At the r2SCAN+rVV10 level, MoTe2 [R-3m] shows a unit cell volume (hexagonal axes, 18 atoms) of 468.0 Å³.
At the DFT (r2SCAN) level, pyrite-type RhSe2 [Pa-3] shows a unit cell volume (Z = 4) of 221.3 Å³ and a volume per atom of 18.44 Å³.
According to DFT (r2SCAN), trigonal InGa2BP4 [P3m1] has a unit cell volume (8 atoms) of 154.9 Å³.
According to DFT (r2SCAN), monoclinic Ca3Ga4Sn2 [C2/m] has a unit cell volume (18 atoms) of 449.9 Å³ and a volume per atom of 25.00 Å³.
At the DFT (r2SCAN) level, orthorhombic Mg2BiAsO6 [Cmcm] shows a unit cell volume of 523.2 Å³ and a number of formula units Z of 4.
At the DFT (PBEsol) level, Ba2AgCuAs2 [P-6m2] shows a unit cell volume (6 atoms) of 153.3 Å³.
According to DFT (PBEsol), monoclinic ZrTa5Ru6 [P2/m] has a unit cell volume (12 atoms) of 188.1 Å³.
At the PET-OMAD-S (machine-learned potential) level, B2 IrAl [Pm-3m] shows a unit cell volume (2 atoms) of 26.71 Å³.
At the DFT (PBEsol) level, orthorhombic MoRh2 [Cmcm] shows a unit cell volume (Z = 4) of 167.5 Å³.
According to DFT (PBEsol), rhombohedral AlB4N5 [R3m] has a unit cell volume (hexagonal axes) of 202.4 Å³ and a number of atoms in the cell of 30.
At the EAM (force field) level, tetragonal ZrTiAg [I4mm] shows a unit cell volume of 117.4 Å³ and a number of formula units Z of 2.
At the DFT (PBE) level, hexagonal VN [P63/mmc] shows a unit cell volume (4 atoms) of 34.72 Å³.
According to rigid-ion Morse (force field), 2H delafossite CuAlO2 has a unit cell volume (Z = 2) of 78.72 Å³ and a volume per atom of 9.840 Å³.
According to SCC-DFTB (tight binding), hexagonal diamond Si has a unit cell volume of 81.47 Å³, a number of atoms in the cell of 4 and a volume per atom of 20.37 Å³.
At the DFT (r2SCAN) level, Ba5As2O2 [P4/mmm] shows a unit cell volume (Z = 1) of 279.8 Å³.
According to DFT (r2SCAN), rhombohedral CaHfN2 [R-3m] has a unit cell volume (hexagonal axes) of 155.9 Å³ and a number of atoms in the cell of 12.